First-principles data

| Compound | Symmetry | Method | Remark | Result |
|---|---|---|---|---|
| Sn2BiAsSe2S3 | Cm | SG4 | - | volume of the unit cell (Z = 2) 448.3 Å³ |
| B19 TiAu | - | SevenNet-l3i5 (machine-learned potential) | - | volume of the unit cell 68.51 Å³; number of atoms in the cell 4; volume per atom 17.13 Å³ |
| TiWCN | R3m | DFT-r2SCAN | - | volume of the unit cell (hexagonal axes) 121.1 Å³; number of formula units Z 3 |
| Zn3TeS2 | Cmc21 | DFT-r2SCAN | - | volume of the unit cell 534.2 Å³; number of atoms in the cell 24 |
| Hg2Be3Se3Te2 | Cm | PET-OMat-S (machine-learned potential) | - | volume of the unit cell (20 atoms) 482.3 Å³ |
| SmGaSb2 | C2221 | r2SCAN+rVV10 | - | volume of the unit cell (Z = 4) 414.9 Å³ |
| InGeP | P63mc | optPBE-vdW | - | volume of the unit cell 142.9 Å³; number of atoms in the cell 6 |
| α-Sr3(PO4)2 | R-3m | vdW-DF3-opt2 | - | volume of the unit cell (hexagonal axes, Z = 3) 496.5 Å³ |
| ordered HgBr0.25Cl1.25I0.5 | Fmm2 | r2SCAN+D3(BJ) | - | volume of the unit cell 1490 Å³; number of atoms in the cell 48 |
| ZrTaHf6 | Amm2 | DFT-r2SCAN | - | volume of the unit cell (Z = 2) 350.1 Å³ |
| GaN | P63/mmc | DFT (LDA) | - | volume of the unit cell 61.14 Å³; number of atoms in the cell 4; volume per atom 15.29 Å³ |
| Sn3SiO8 | Immm | r2SCAN+rVV10 | - | volume of the unit cell 261.5 Å³; number of formula units Z 2 |
| TiVAl2 | P4/mmm | DFT-r2SCAN | - | volume of the unit cell 60.09 Å³; number of formula units Z 1; volume per atom 15.02 Å³ |
| LiSrPaSe4 | Imma | r2SCAN+rVV10 | - | volume of the unit cell (28 atoms) 765.5 Å³ |
| HfTi3MoC5 | R3m | DFT-PBEsol | - | volume of the unit cell (hexagonal axes) 312.0 Å³; number of formula units Z 3; volume per atom 10.40 Å³ |
| Si6H22N2O6P2 | P21/c | MACE-MPA-0+D3(BJ) (machine-learned potential) | doubtful: it relaxed to a cell whose proportions differ from the given one's by over 8% | volume of the unit cell (Z = 2) 903.9 Å³ |
| Co4IrSi10 | C2/m | DFT-PBE | - | volume of the unit cell 400.4 Å³; number of formula units Z 2; volume per atom 13.35 Å³ |
| BeAl2Se4 | I-4 | DFT-PBEsol | - | volume of the unit cell 305.9 Å³; number of atoms in the cell 14; volume per atom 21.85 Å³ |
| Al2AsSb | P-4m2 | PET-OMAD-S+D3(BJ) (machine-learned potential) | - | volume of the unit cell 100.4 Å³; number of atoms in the cell 4 |
| CuZr | R-3m | DFT-PBEsol | - | volume of the unit cell (hexagonal axes) 100.7 Å³; number of atoms in the cell 6 |
| Hf2TiSiO8 | I-4m2 | AM05 | - | volume of the unit cell (24 atoms) 272.2 Å³; volume per atom 11.34 Å³ |
| Ti4WN5 | I4/m | DFT-r2SCAN | - | volume of the unit cell 191.6 Å³; number of atoms in the cell 20 |
| ilmenite MgIrO3 | - | DFT-r2SCAN | - | volume of the unit cell (hexagonal axes, Z = 6) 319.2 Å³; volume per atom 10.64 Å³ |
| Li2Sr2MnN4 | Cc | DFT-r2SCAN | - | volume of the unit cell (Z = 4) 509.0 Å³ |
| ordered Ga0.625Al0.375N | P3m1 | PET-MAD-S 1.6 (machine-learned potential) | - | volume of the unit cell 176.3 Å³; number of atoms in the cell 16 |
| Cu2SiSe3 | Cmc21 | DFT-PBEsol | - | volume of the unit cell (Z = 4) 486.1 Å³ |
| SrAl2NbO6 | P-3m1 | DFT-PBE | - | volume of the unit cell (10 atoms) 120.4 Å³; volume per atom 12.04 Å³ |
| 51R-SiC | - | DFT-PBE | - | volume of the unit cell (hexagonal axes, Z = 51) 1071 Å³; volume per atom 10.50 Å³ |
| SnGe4C7 | P3m1 | DFT-r2SCAN | - | volume of the unit cell (Z = 1) 139.9 Å³ |
| LaIn3 | Pm-3m | AM05 | - | volume of the unit cell 104.2 Å³; number of atoms in the cell 4 |
| MgAgSn | F-43m | DFT-PBEsol | - | volume of the unit cell (12 atoms) 268.0 Å³ |
| Cr2O3S3 | Cmmm | DFT-PBEsol | - | volume of the unit cell 257.1 Å³; number of atoms in the cell 16; volume per atom 16.07 Å³ |